{"formula": "rhombohedral Co3Ni2Al5", "sg": "R-3m, no. 166", "xc": "DFT (r2SCAN)", "unit cell volume (hexagonal axes, 30 atoms) [Å³]": 348.9}
{"formula": "orthorhombic SnGeO4", "sg": "Pmmm, no. 47", "xc": "DFT (r2SCAN)", "unit cell volume (12 atoms) [Å³]": 129.7}
{"formula": "TmCuAl", "sg": "P-62m", "xc": "DFT (r2SCAN)", "unit cell volume (Z = 3) [Å³]": 163.7}
{"formula": "trigonal La6Cu2SiGeSe14", "sg": "P3, no. 143", "xc": "HISS+SOC", "unit cell volume [Å³]": 614.4, "number of formula units Z": 1, "volume per atom [Å³]": 25.60}
{"formula": "rhombohedral Mg2CdHg2Te5", "sg": "R3m, no. 160", "xc": "DFT (r2SCAN)", "unit cell volume (hexagonal axes) [Å³]": 1043, "number of formula units Z": 3}
{"formula": "UN", "sg": "Fm-3m", "xc": "rVV10", "unit cell volume [Å³]": 119.5, "number of atoms in the cell": 8}
{"formula": "Ca2MnN2", "sg": "C2/m", "xc": "MACE-MPA-0 (machine-learned potential)", "unit cell volume [Å³]": 306.7, "number of formula units Z": 4, "volume per atom [Å³]": 15.33}
{"formula": "orthorhombic VSnS4", "sg": "Imma, no. 74", "xc": "MACE-MPA-0 (machine-learned potential)", "unit cell volume [Å³]": 518.6, "number of formula units Z": 4}
{"formula": "L12 zirconium trialuminide", "xc": "r²SCAN+rVV10", "unit cell volume (Z = 1) [Å³]": 67.88, "volume per atom [Å³]": 16.97}
{"formula": "cubic BaPb3S4", "sg": "Pm-3m, no. 221", "xc": "r²SCAN+rVV10", "unit cell volume (8 atoms) [Å³]": 222.6, "volume per atom [Å³]": 27.82}
{"formula": "orthorhombic Mo4Ag", "sg": "Fmmm, no. 69", "xc": "PET-MAD-S 1.6 (machine-learned potential)", "unit cell volume (Z = 4) [Å³]": 322.0}
{"formula": "monoclinic Ag2CuSn", "sg": "Pm, no. 6", "xc": "SevenNet-0 (machine-learned potential)", "unit cell volume [Å³]": 142.6, "number of atoms in the cell": 8}
{"formula": "tetragonal CrNi5", "sg": "P4/mmm, no. 123", "xc": "MACE-MPA-0 (machine-learned potential)", "unit cell volume (Z = 1) [Å³]": 65.79}
{"formula": "CaMnO3", "sg": "R-3", "xc": "r²SCAN+U", "unit cell volume (hexagonal axes) [Å³]": 345.9, "number of formula units Z": 6, "volume per atom [Å³]": 11.53}
{"formula": "trigonal Li2ReBr6", "sg": "P-31m, no. 162", "xc": "r²SCAN+rVV10", "remark": "not the ground state", "unit cell volume (9 atoms) [Å³]": 230.4}
{"formula": "hexagonal Ga2AlBN4", "sg": "P-6m2, no. 187", "xc": "DFT (r2SCAN)", "unit cell volume [Å³]": 80.07, "number of atoms in the cell": 8}
{"formula": "monoclinic C6Cl2P2S4", "sg": "P21/c, no. 14", "xc": "r²SCAN+D3(BJ)", "unit cell volume [Å³]": 560.2, "number of atoms in the cell": 28, "volume per atom [Å³]": 20.01}
{"formula": "tetragonal KRh2P2", "sg": "I4/mmm, no. 139", "xc": "PET-MAD-S 1.6 (machine-learned potential)", "unit cell volume [Å³]": 200.9, "number of formula units Z": 2, "volume per atom [Å³]": 20.09}
{"formula": "tetragonal Mo4MnFeB4", "sg": "P4/m, no. 83", "xc": "DFT (PBE)", "unit cell volume [Å³]": 105.3, "number of atoms in the cell": 10}
{"formula": "rhombohedral BaSr2La4O9", "sg": "R3, no. 146", "xc": "DFT (PBEsol)", "unit cell volume (hexagonal axes, 48 atoms) [Å³]": 886.1, "volume per atom [Å³]": 18.46}
{"formula": "rhombohedral La2SnCl2", "sg": "R-3m, no. 166", "xc": "HSE06+D3", "unit cell volume (hexagonal axes, 15 atoms) [Å³]": 498.8, "volume per atom [Å³]": 33.25}
{"formula": "trigonal NaAgBaMnV2O8", "sg": "P3m1, no. 156", "xc": "DFT (r2SCAN)", "unit cell volume (14 atoms) [Å³]": 194.3, "volume per atom [Å³]": 13.88}
{"formula": "rhombohedral LiSbTe2", "sg": "R-3m, no. 166", "xc": "PET-MAD-S 1.6 (machine-learned potential)", "unit cell volume (hexagonal axes) [Å³]": 339.4, "number of formula units Z": 3}
{"formula": "monoclinic Si7C", "sg": "Pm, no. 6", "xc": "PET-OMat-S (machine-learned potential)", "unit cell volume [Å³]": 139.9, "number of atoms in the cell": 8, "volume per atom [Å³]": 17.49}
{"formula": "α-molybdenum diboride", "xc": "DFT (r2SCAN)", "unit cell volume [Å³]": 26.27, "number of formula units Z": 1}
{"formula": "rhombohedral SrB2S4", "sg": "R-3, no. 148", "xc": "hybrid DFT (HSE06)", "unit cell volume (hexagonal axes) [Å³]": 1443, "number of atoms in the cell": 63, "volume per atom [Å³]": 22.91}
{"formula": "triclinic Ag2RhSiSe5", "sg": "P-1, no. 2", "xc": "r²SCAN+rVV10", "unit cell volume [Å³]": 390.1, "number of atoms in the cell": 18}
{"formula": "hexagonal LaSi4C4", "sg": "P-6m2, no. 187", "xc": "PET-OMAD-S (machine-learned potential)", "unit cell volume [Å³]": 163.6, "number of formula units Z": 1}
{"formula": "tetragonal NiRhAs", "sg": "P4/nmm, no. 129", "xc": "DFT (r2SCAN)", "unit cell volume (6 atoms) [Å³]": 78.48, "volume per atom [Å³]": 13.08}
{"formula": "Ca7GaTa32O88", "sg": "P1", "xc": "DFT (r2SCAN)", "unit cell volume [Å³]": 1649, "number of atoms in the cell": 128}
{"formula": "monoclinic In3Al2AsSb4", "sg": "C2, no. 5", "xc": "MACE-MPA-0+D3(BJ) (machine-learned potential)", "unit cell volume [Å³]": 615.0, "number of formula units Z": 2, "volume per atom [Å³]": 30.75}
{"formula": "rhombohedral gallium(III) sulfide (Ga2S3)", "sg": "R-3m, no. 166", "xc": "rev-vdW-DF2", "unit cell volume (hexagonal axes) [Å³]": 285.8, "number of atoms in the cell": 15}